Simulation summary

MACE-MPA-0+D3(BJ) (machine-learned potential) gives Ti$_4$Ni$_4$SiGe$_3$ [P-43m, no. 215] a volume of the conventional unit cell of 173.0 Å³ and a number of formula units Z of 1. r2SCAN gives Cs2Sn2O3 [I213] a volume of the conventional unit cell (28 atoms) of 734.7 Å³. PBEsol predicts that Cu$_3$Ag [Pmm2, no. 25] has a volume of the conventional unit cell of 51.16 Å³ and a number of atoms in the cell of 4. MACE-MPA-0 (machine-learned potential) predicts that CaTaNb$_2$O$_8$ [Cm, no. 8] has a volume of the conventional unit cell of 357.6 Å³ and a number of atoms in the cell of 24. PBEsol gives ScHf2VC4 [P2/m] a volume of the conventional unit cell (Z = 1) of 90.04 Å³ and a volume per atom of 11.25 Å³. r2SCAN gives Al$_3$BP$_4$ [Amm2, no. 38] a volume of the conventional unit cell of 291.4 Å³ and a number of formula units Z of 2. r2SCAN gives Zr$_2$O [Pbcn, no. 60] a volume of the conventional unit cell (12 atoms) of 190.7 Å³ and a volume per atom of 15.89 Å³. r2SCAN gives RhTaO4 [P2/c] a volume of the conventional unit cell (12 atoms) of 132.4 Å³. rev-vdW-DF2 predicts that 2H-WTe2 [P63/mmc] has a volume of the conventional unit cell of 152.8 Å³ and a number of atoms in the cell of 6. r2SCAN gives Ca$_4$PtO$_6$ [R-3c, no. 167] a volume of the conventional unit cell (hexagonal axes) of 842.8 Å³ and a number of atoms in the cell of 66. r2SCAN gives Ni$_3$Pd$_5$Ag$_2$Cu$_2$In$_4$ [Cm, no. 8] a volume of the conventional unit cell (Z = 2) of 485.0 Å³. r2SCAN predicts that SnSi$_4$O$_9$ [C2, no. 5] has a volume of the conventional unit cell (Z = 2) of 312.4 Å³. r2SCAN predicts that ZnSbTe [Pmn2$_1$, no. 31] has a volume of the conventional unit cell (Z = 2) of 160.5 Å³. PBEsol gives B2 RuTi [Pm-3m] a volume of the conventional unit cell (Z = 1) of 28.22 Å³ and a volume per atom of 14.11 Å³. r2SCAN predicts that Sr$_2$PdCu$_3$ [P6/mmm, no. 191] has a volume of the conventional unit cell of 267.0 Å³ and a number of formula units Z of 2. SevenNet-l3i5 (machine-learned potential) gives Ca$_2$ZnO$_3$ [P2$_1$/m, no. 11] a volume of the conventional unit cell (12 atoms) of 153.5 Å³ and a volume per atom of 12.79 Å³. r2SCAN gives SrCu2P4 [I4/mmm] a volume of the conventional unit cell of 257.9 Å³, a number of formula units Z of 2 and a volume per atom of 18.42 Å³. r2SCAN predicts that SmPtSb [P6$_3$mc, no. 186] has a volume of the conventional unit cell of 141.4 Å³ and a number of formula units Z of 2. r2SCAN predicts that Mn$_3$Ni$_{12}$As [Im-3m, no. 229] has a volume of the conventional unit cell of 357.8 Å³ and a number of atoms in the cell of 32. PBEsol gives hcp In [P6$_3$/mmc, no. 194] a volume of the conventional unit cell of 51.47 Å³ and a number of atoms in the cell of 2. PBEsol gives TaNbO$_5$ [Cmmm, no. 65] a volume of the conventional unit cell (Z = 4) of 526.0 Å³ and a volume per atom of 18.79 Å³. SCAN+rVV10 gives Pb$_3$SnO [Pm-3m, no. 221] a volume of the conventional unit cell (5 atoms) of 125.8 Å³. r²SCAN+rVV10 gives Y$_2$Sc$_2$AlN$_5$ [C2/m, no. 12] a volume of the conventional unit cell of 241.5 Å³ and a number of atoms in the cell of 20. BEEF-vdW gives C12H12Cl4CuN2 [P-1] a volume of the conventional unit cell (Z = 1) of 395.8 Å³ and a volume per atom of 12.77 Å³.